Simulation summary

Q: What does DFT (PBEsol) give for PdK2C2 (space group #164) (+1% [0001] uniaxial strain)?
A: The energy relative to the unstrained structure is 1.907 meV atom⁻¹ and the uniaxial stress σ (positive in tension) is 2.606 GPa.

Task: estimate the r²SCAN+D3(BJ) result for rutile SnO2 (space group P42/mnm) (-3% biaxial strain in the (001) plane).
Answer: energy relative to the unstrained structure 24.79 meV atom⁻¹ and average in-plane stress (tensile positive) -10.89 GPa

Task: estimate the LAK result for alpha-Ge (+1.5% biaxial strain parallel to (001)).
Answer: energy relative to the unstrained structure 4.291 meV atom⁻¹ and average in-plane stress (tensile positive) 1.817 GPa

Task: estimate the PET-OMat-S (machine-learned potential) result for wurtzite BN (-2% biaxial strain parallel to (10-10)).
Answer: energy relative to the unstrained structure 15.50 meV atom⁻¹ and average in-plane stress (tensile positive) -21.76 GPa

Task: estimate the DFT (PBE) result for Ni4SiGe3 (space group #6) (+2% [010] uniaxial strain) (remark: doubtful).
Answer: energy relative to the unstrained structure 0.953 meV atom⁻¹

Q: What does PET-OMat-S (machine-learned potential) give for GaSrSiH (space group #156) (+3.6% biaxial strain parallel to (0001))?
A: The energy relative to the unstrained structure is 21.22 meV atom⁻¹ and the average in-plane stress (tensile positive) is 4.666 GPa.

Q: What does rev-vdW-DF2 give for Ge2As2Te5 (space group #164) (-2% biaxial strain parallel to (0001))?
A: The energy relative to the unstrained structure is 6.252 meV atom⁻¹ and the average in-plane stress (tensile positive) is -1.869 GPa.

Q: What does PET-OMat-S (machine-learned potential) give for rock-salt NbC (+1.6% biaxial strain parallel to (001))?
A: The energy relative to the unstrained structure is 11.08 meV atom⁻¹ and the average in-plane stress (tensile positive) is 9.366 GPa.

Q: What does MACE-MPA-0 (machine-learned potential) give for L10 AgAu (space group #123) (-3% [100] uniaxial strain)?
A: The energy relative to the unstrained structure is 4.811 meV atom⁻¹ and the uniaxial stress σ (positive in tension) is -3.129 GPa.

Q: What does PET-OMAD-S (machine-learned potential) give for AlBAs2 (space group R3m) (-2.25% biaxial strain in the (0001) plane)?
A: The energy relative to the unstrained structure is 10.46 meV atom⁻¹ and the average in-plane stress (tensile positive) is -4.372 GPa.

Task: estimate the PW91 result for Si4GeC3 (space group #215) (-1% [111] uniaxial strain).
Answer: energy relative to the unstrained structure 1.242 meV atom⁻¹ and uniaxial stress σ (positive in tension) -3.049 GPa

Q: What does DFT (PBE) give for HgCdS2 (space group #156) (+1.5% biaxial strain parallel to (0001))?
A: The energy relative to the unstrained structure is 3.009 meV atom⁻¹ and the average in-plane stress (tensile positive) is 1.299 GPa.

Q: What does non-SCC DFTB (tight binding) give for stishovite (SiO2) (space group #136) (-2% [110] uniaxial strain)?
A: The energy relative to the unstrained structure is 6.336 meV atom⁻¹ and the uniaxial stress σ (positive in tension) is -13.92 GPa.

Task: estimate the vdW-DF-cx result for zinc-blende InP (space group F-43m) (+1% biaxial strain in the (110) plane).
Answer: energy relative to the unstrained structure 1.904 meV atom⁻¹ and average in-plane stress (tensile positive) 1.226 GPa

Task: estimate the DFT (PBE) result for PdLi2O2 (space group #71) (-2.25% axial strain along [010] at fixed cross-section).
Answer: energy relative to the unstrained structure 2.488 meV atom⁻¹ and uniaxial stress σ (positive in tension) -3.370 GPa

Task: estimate the PET-MAD-S 1.6 (machine-learned potential) result for rhombohedral Sb (space group #166) (+1% biaxial strain parallel to (0001)).
Answer: energy relative to the unstrained structure 1.497 meV atom⁻¹ and average in-plane stress (tensile positive) 0.773 GPa

Task: estimate the PET-OMat-S (machine-learned potential) result for AlScN2 (space group #156) (-3% biaxial strain parallel to (0001)).
Answer: energy relative to the unstrained structure 17.16 meV atom⁻¹ and average in-plane stress (tensile positive) -7.746 GPa

Q: What does Stillinger-Weber (force field) give for wurtzite ZnS (+1.5% biaxial strain parallel to (0001))?
A: The energy relative to the unstrained structure is 2.545 meV atom⁻¹ and the average in-plane stress (tensile positive) is 1.373 GPa.

Q: What does DFT (PBEsol) give for In2NP (space group #26) (-2% [100] uniaxial strain)?
A: The energy relative to the unstrained structure is 2.901 meV atom⁻¹ and the uniaxial stress σ (positive in tension) is -2.337 GPa.

Q: What does PBE+D3 give for zinc-blende BAs (+2.25% (001) biaxial strain, out-of-plane dimension fixed)?
A: The energy relative to the unstrained structure is 13.75 meV atom⁻¹ and the average in-plane stress (tensile positive) is 6.843 GPa.

Q: What does r2SCAN meta-GGA give for CsO (space group #71) (-1.2% biaxial strain parallel to (001))?
A: The energy relative to the unstrained structure is 1.551 meV atom⁻¹ and the average in-plane stress (tensile positive) is -0.643 GPa.

Task: estimate the DFT (PBE) result for Cs2TiCl6 (space group Fm-3m) (-0.8% biaxial strain in the (001) plane).
Answer: energy relative to the unstrained structure 0.189 meV atom⁻¹ and average in-plane stress (tensile positive) -0.117 GPa

Q: What does GFN1-xTB (tight binding) give for zinc-blende AlP (space group #216) (+1% [111] uniaxial strain)?
A: The energy relative to the unstrained structure is 0.784 meV atom⁻¹ and the uniaxial stress σ (positive in tension) is 1.139 GPa.

Q: What does Tersoff (force field) give for ZnO (space group F-43m) (+2% biaxial strain in the (001) plane, other dimensions held)?
A: The energy relative to the unstrained structure is 8.813 meV atom⁻¹ and the average in-plane stress (tensile positive) is 5.714 GPa.

Q: What does DFT (PBE) give for PbSiGe6 (space group Amm2) (+1.6% uniaxial strain along [010])?
A: The energy relative to the unstrained structure is 1.565 meV atom⁻¹ and the uniaxial stress σ (positive in tension) is 1.302 GPa.

Q: What does SevenNet-l3i5 (machine-learned potential) give for Bi2Mn2Ba (space group #139) (+3.6% (100) biaxial strain, out-of-plane dimension fixed)?
A: The energy relative to the unstrained structure is 16.91 meV atom⁻¹ and the average in-plane stress (tensile positive) is 2.467 GPa.

Task: estimate the MACE-MPA-0 (machine-learned potential) result for C54-TiSi2 (+1.5% [010] uniaxial strain).
Answer: energy relative to the unstrained structure 2.320 meV atom⁻¹ and uniaxial stress σ (positive in tension) 3.566 GPa

Task: estimate the SevenNet-0 (machine-learned potential) result for AlGaN2 (space group #156) (+2% (11-20) biaxial strain, out-of-plane dimension fixed).
Answer: energy relative to the unstrained structure 11.69 meV atom⁻¹ and average in-plane stress (tensile positive) 8.085 GPa

Task: estimate the CHGNet 0.3.0 (machine-learned potential) result for alpha-Zr (space group P63/mmc) (+1% biaxial strain in the (0001) plane).
Answer: energy relative to the unstrained structure 1.208 meV atom⁻¹ and average in-plane stress (tensile positive) 0.802 GPa

Q: What does RPBE give for fluorite-type BaF2 (-1% biaxial strain parallel to (111))?
A: The energy relative to the unstrained structure is 1.072 meV atom⁻¹ and the average in-plane stress (tensile positive) is -0.837 GPa.

Q: What does CHGNet 0.3.0+D3(BJ) (machine-learned potential) give for wurtzite GaN (space group P63mc) (-0.75% biaxial strain in the (0001) plane)?
A: The energy relative to the unstrained structure is 1.133 meV atom⁻¹ and the average in-plane stress (tensile positive) is -2.377 GPa.

Task: estimate the DFT (PBEsol) result for trigonal Te (+1.6% [1-100] uniaxial strain).
Answer: energy relative to the unstrained structure 0.724 meV atom⁻¹ and uniaxial stress σ (positive in tension) 0.452 GPa